First-principles data

| formula | space group | functional | density [g/cm³] | cohesive energy [eV/atom] |
|---|---|---|---|---|
| tetragonal KLaTi$_{2}$O$_{6}$ (potassium lanthanum titanium oxide) | P4/mmm | DFT (r2SCAN) | 5.15 | 6.47 |